Calculations on orthorhombic AsCuLaP [Imm2, no. 44] with DFT (r2SCAN) yield a reflectance at 450 nm of 46 %, a reflectance at 550 nm of 43 %, a reflectance at 633 nm of 42 % and a reflectance at 650 nm of 42 %.
With r²SCAN+U, we obtain for tetragonal FeO6Sr2Zr [P4/mmm, no. 123] a reflectance at 450 nm of 21 %, a reflectance at 550 nm of 15 %, a reflectance at 633 nm of 15 % and a reflectance at 650 nm of 15 %.
Calculations on orthorhombic Mo6NbV5 [Immm, no. 71] with DFT (r2SCAN) yield a reflectance at 450 nm of 57 %, a reflectance at 550 nm of 61 %, a reflectance at 633 nm of 60 % and a reflectance at 650 nm of 60 %.
With DFT (r2SCAN), we obtain for orthorhombic PtRhSi4Y2 [Amm2, no. 38] a reflectance at 450 nm of 44 %, a reflectance at 550 nm of 50 %, a reflectance at 633 nm of 51 % and a reflectance at 650 nm of 52 %.
Calculations on monoclinic HfRuZn11 [C2/m, no. 12] with DFT (r2SCAN) yield a reflectance at 450 nm of 54 %, a reflectance at 550 nm of 55 %, a reflectance at 633 nm of 58 % and a reflectance at 650 nm of 58 %.
With DFT (r2SCAN), we obtain for rhombohedral Ir2La6RhRu [R3, no. 146] a reflectance at 450 nm of 52 %, a reflectance at 550 nm of 48 %, a reflectance at 633 nm of 48 % and a reflectance at 650 nm of 49 %.
Calculations on tetragonal CaGa2NiRu [I-4m2, no. 119] with DFT (r2SCAN) yield a reflectance at 450 nm of 49 %, a reflectance at 550 nm of 54 %, a reflectance at 633 nm of 56 % and a reflectance at 650 nm of 56 %.
Calculations on monoclinic PtSi2Ti2 [C2/m, no. 12] with DFT (r2SCAN) yield a reflectance at 450 nm of 47 %, a reflectance at 550 nm of 50 %, a reflectance at 633 nm of 53 % and a reflectance at 650 nm of 53 %.
Calculations on tetragonal Au3InY4 [P4/mmm, no. 123] with DFT (r2SCAN) yield a reflectance at 450 nm of 41 %, a reflectance at 550 nm of 42 %, a reflectance at 633 nm of 45 % and a reflectance at 650 nm of 45 %.
Calculations on La2Ru3Ge5 [Ibam] with DFT (r2SCAN) yield a reflectance at 450 nm of 42 %, a reflectance at 550 nm of 45 %, a reflectance at 633 nm of 47 % and a reflectance at 650 nm of 48 %.
With DFT (r2SCAN), we obtain for hexagonal B2Ru3Tm [P6/mmm, no. 191] a reflectance at 450 nm of 44 %, a reflectance at 550 nm of 44 %, a reflectance at 633 nm of 63 % and a reflectance at 650 nm of 65 %.
Calculations on tetragonal Ir3MgW2 [P4/mmm, no. 123] with DFT (r2SCAN) yield a reflectance at 450 nm of 59 %, a reflectance at 550 nm of 59 %, a reflectance at 633 nm of 56 % and a reflectance at 650 nm of 56 %.
Calculations on SrY4Au5 [P4/mmm] with DFT (r2SCAN) yield a reflectance at 450 nm of 29 %, a reflectance at 550 nm of 41 %, a reflectance at 633 nm of 54 % and a reflectance at 650 nm of 57 %.
Calculations on orthorhombic Ga5MgNi2 [Immm, no. 71] with DFT (r2SCAN) yield a reflectance at 450 nm of 54 %, a reflectance at 550 nm of 60 %, a reflectance at 633 nm of 64 % and a reflectance at 650 nm of 63 %.
Calculations on tetragonal GaNi3Si4Y2 [P-4m2, no. 115] with DFT (r2SCAN) yield a reflectance at 450 nm of 47 %, a reflectance at 550 nm of 49 %, a reflectance at 633 nm of 46 % and a reflectance at 650 nm of 45 %.
With DFT (r2SCAN), we obtain for orthorhombic Ca3Ir4Si4 [Immm, no. 71] a reflectance at 450 nm of 49 %, a reflectance at 550 nm of 56 %, a reflectance at 633 nm of 53 % and a reflectance at 650 nm of 54 %.